When KBiCdCl6 in P-31c is calculated with r²SCAN+rVV10, the heat of formation is -1.5 eV/atom.